DFT results

tetragonal In2TeS2 [I4_1md, #109] by HSE06 → calculated least direct gap 2.51 eV
BiInS2 [P3m1] by HSE06 → calculated least direct gap 1.76 eV, calculated band gap with spin-orbit coupling 1.05 eV, calculated least direct gap with spin-orbit coupling 1.05 eV
Ba2SrHf2O7 [I4/mmm] by r2SCAN → calculated least direct gap 4.27 eV, calculated band gap with spin-orbit coupling 4.17 eV
CuAu-type AIS by r²SCAN+rVV10 → calculated least direct gap 0.62 eV; vs lab value: AgInS2 (chalcopyrite, I-42d): band gap 1.9 eV (298 K, low-temperature form)
rhombohedral Ba2O(OH)2 [R-3m, #166] by HSE06 → calculated least direct gap 4.75 eV
C20H12AgN3O3 [P-1] by HSE06 → calculated least direct gap 3.01 eV, calculated band gap with spin-orbit coupling 2.85 eV
orthorhombic francium manganese gallium fluoride FrMnGaF6 [Imma, #74] by HSE06 → calculated least direct gap 4.51 eV, calculated band gap with spin-orbit coupling 4.46 eV
tetragonal magnesium beryllium sulfide MgBeS2 [I-42d, #122] by HSE06 → calculated least direct gap 4.15 eV
rhombohedral potassium sodium thallium chloride KNa2TlCl6 [R3, #146] by HSE06 → calculated least direct gap 3.77 eV, calculated band gap with spin-orbit coupling 3.73 eV, calculated least direct gap with spin-orbit coupling 3.75 eV
Y0.492Ho0.508N [Fm-3m, #225], randomly mixed alloy by HSE06 (remark: 4f levels left out) → calculated least direct gap 1.46 eV, calculated gap bowing -0.01 eV
chalcopyrite In0.5Al0.5As by GW (G0W0 from r²SCAN) → calculated least direct gap 1.82 eV, quasiparticle weight at valence top 0.77, quasiparticle weight at conduction bottom 0.79, calculated band gap with spin-orbit coupling 1.73 eV, calculated least direct gap with spin-orbit coupling 1.73 eV
triclinic Cu2Ti3W(PO4)6 [P1, #1] by HSE06 → calculated least direct gap 1.52 eV
krautite MnHAsO4·H2O by HSE06 → calculated least direct gap 4.11 eV
monoclinic plutonium(IV) chloride (PuCl4) [P2/c, #13] by HSE06 → calculated least direct gap 2.44 eV
PuP2O6F2 [C2/m] by HSE06 → calculated least direct gap 3.20 eV
monoclinic C12H16OSi [P2_1, #4] by r²SCAN+rVV10 → calculated least direct gap 2.95 eV